Simulation summary

crystal, space group, system, theory, remark, result
rhombohedral ordered Mg0.4Zn0.6S0.6Te0.4, "R3m, no. 160", -1% [1-100] uniaxial strain, CAM-B3LYP, "doubtful: the k-mesh, or the interpolation on it, may be too coarse", calculated minimum direct band gap 4.900 eV
monoclinic Nb2Te, "C2/m, no. 12", -, DFT (r2SCAN), -, volume per atom 20.8 A^3/atom
Rh3ZnGa2, P4/mmm, -, DFT (r2SCAN), -, magnitude of the Ga quadrupole coupling constant 1.37 MHz; maximum gallium nuclear quadrupole resonance (NQR) frequency 0.686 MHz
CrFeRu2, P4/mmm, -, DFT (r2SCAN), -, principal EFG component Vzz at the Cr site -0.43 ×10²¹ V/m²; asymmetry parameter of the electric field gradient at Cr 0.00; magnitude of the Cr quadrupole coupling constant 1.56 MHz; maximum chromium nuclear quadrupole resonance (NQR) frequency 0.778 MHz; principal EFG component Vzz at the Fe site -1.61 ×10²¹ V/m²; asymmetry parameter of the electric field gradient at Fe 0.00
rutile CrO2, P42/mnm, -, SCAN, -, spin moment per Cr atom 1.81 μB
monoclinic CaTi(PO4)2, "C2/m, no. 12", -, DFT (r2SCAN), -, shortest P–O bond length 1.50 Å; shortest Ti–O bond length 1.88 Å; shortest Ca–O bond length 2.37 Å
WB on InGaP2(001), -, -, DFT (r2SCAN), -, specific interfacial energy 1.66 J m⁻²
rhombohedral In3TeSe3, "R-3, no. 148", -, r2SCAN+rVV10, -, occupation n_5s per In atom 1.2; mean energy of the filled indium 5s states measured from the Fermi level -6.10 eV; occupation n_5p per In atom 1.6; occupation n_5s per Te atom 1.7; mean energy of the filled tellurium 5s states measured from the Fermi level -11.77 eV; occupation n_5p per Te atom 4.2
tetragonal Ca2MgAu4Sn3, "P-4m2, no. 115", -, DFT (r2SCAN), -, principal EFG component Vzz at the Ca site 0.85 ×10²¹ V/m²; asymmetry parameter of the electric field gradient at Ca 0.54; magnitude of the Ca quadrupole coupling constant 0.841 MHz; maximum calcium nuclear quadrupole resonance (NQR) frequency 0.175 MHz; principal EFG component Vzz at the Mg site 0.21 ×10²¹ V/m²; asymmetry parameter of the electric field gradient at Mg 0.00
Fr4CaMg3F12, R-3m, -, DFT (r2SCAN), -, shortest Mg–F bond length 1.98 Å; shortest Ca–F bond length 2.31 Å; shortest Fr–F bond length 3.08 Å
orthorhombic NbReSi, "Ima2, no. 46", -, DFT (r2SCAN), -, B0 259 GPa
single-layer WSSe (S side down)/TiS2 interface, -, -, r2SCAN+rVV10, -, unrelaxed work of adhesion 0.282 J m⁻²; interlayer distance 3.29 Å; WF of the contact 5.98 eV; shift of the vacuum level caused by the 2D overlayer -0.939 eV
corundum-type Mg4Ta2O9, -, -, DFT (PBE), -, calculated E_gap 4.28 eV
AuAg, P4/nmm, -, vdW-DF3-opt1, -, volume per atom 17.1 A^3/atom
monoclinic Na5SiP3, "P21/c, no. 14", -, DFT (r2SCAN), -, principal EFG component Vzz at the Si site -1.50 ×10²¹ V/m²; asymmetry parameter of the electric field gradient at Si 0.94
tetragonal SrAu6Al, "P4/mmm, no. 123", -, DFT (r2SCAN), -, volume-normalised absorption cross-section of a small spherical particle in water over 400–700 nm 31 μm²/μm³; volume-normalised absorption cross-section of a small spherical particle in water over 700–1350 nm 3.1 μm²/μm³
orthorhombic Ag2GeS3 (100)/monoclinic HfO2 (11-1) heterostructure, -, -, r2SCAN+rVV10 with HSE06 band edges, -, ΔEv (Ag2GeS3 relative to HfO2) 2.21 eV; ΔEc (Ag2GeS3 relative to HfO2) -1.84 eV
orthorhombic K3FeAs2, "Ibam, no. 72", -, r2SCAN+rVV10, -, net magnetization 0.00 μ_B/atom
trigonal Cr2N (dichromium nitride), "P-31m, no. 162", "double counting: fixed, bands: pbesol, kelvin: 600", PBEsol+DMFT at 600 K with a fixed double counting, -, relative DMFT spectral weight of the magnetic ions at the poorer gap edge (taken as 0 for no gap or a gap set by a wide band) 0.00 %
orthorhombic Pd3Pt2Zn, "Cmmm, no. 65", -, DFT (r2SCAN), -, formation energy per atom -0.26 eV/atom
rhombohedral MgCoO3, "R-3, no. 148", "(0001) surface, 4.5 Å thick", HSE03, -, highest spin moment of any atom 1.016 μB
Ag4TeO5, I4/m, -, DFT (r2SCAN), -, shortest Te–O bond length 1.93 Å; shortest Ag–O bond length 2.31 Å
monoclinic Sr4BiI5, "C2/m, no. 12", -, r2SCAN+rVV10, -, valence-band separation Ev1 − Ev2 0.44 eV
MoNi2Rh, I-4m2, -, DFT (r2SCAN), -, 450 nm reflectance 73 %; 550 nm reflectance 65 %; 633 nm reflectance 63 %; 650 nm reflectance 63 %